According to r²SCAN, tetragonal Mg<sub>3</sub>RhPt<sub>2</sub> (space group P4/mmm, #123) has a states at the Fermi level per eV per atom of its element (Rh 4d) of 0.38 and a states at the Fermi level per eV per atom of its element (Pt 5d) of 0.18.

At the r²SCAN level, orthorhombic SrCoPdAl<sub>5</sub> (space group Imm2, #44) shows a states at the Fermi level per eV per atom of its element (Sr 4d) of 0.37, a states at the Fermi level per eV per atom of its element (Co 3d) of 1.10, a states at the Fermi level per eV per atom of its element (Pd 4d) of 0.15 and a states at the Fermi level per eV per atom of its element (Al 3p) of 0.34.